Compound	Space group	System	Theory	Remark	Result	observed
tetragonal CrO4Rb3	#121	-	HSE06	-	largest on-site spin moment 0.957 Bohr magnetons	-
cubic BiCaPd (110) surface	#216	11.8 Å film	HSE06	-	theoretical band gap E_g 0.00 eV	-
trigonal Cl6InLiTh	#163	-	r2SCAN+rVV10	-	mean atomic volume 30.0 Å^3/atom	-
monoclinic O6Se2Ti	#14	vanadium replacing Ti	r2SCAN with HSE06 band edges	-	no. of unpaired e⁻ (charge +1) 0.00; no. of unpaired e⁻ (charge 0) 1; no. of unpaired e⁻ (charge -1) 2	-
Al0.625Ga0.375N/In0.3125Al0.6875N on GaN(0001)	-	-	HSE06 + spin-orbit coupling	this method failed a lab check: barrier for holes	VBO (Al0.625Ga0.375N relative to In0.3125Al0.6875N) -0.424 eV	-
triclinic Br8KLiNp2	#2	-	r2SCAN+rVV10	-	hole effective mass m_h* at 7° from [001] 2.2 m₀; hole effective mass at 21° from the normal to the ac plane 10 m₀; m_h* (19° from a) 39 m₀	-
tetragonal GaLiSe2	#115	on the lattice of LiGaS2	PBE0	-	theoretical band gap E_g 3.60 eV	unstrained GaLiSe2 (Pna21): band gap 3.65 eV (single crystal, 298 K)
monoclinic Ag2AsMn2S6	#15	-	HSE06	-	D(E) averaged from about 0.4 eV below to about 0.4 eV above E_F 0.212 states/eV per atom; spin polarisation near the Fermi level 96.43 %	-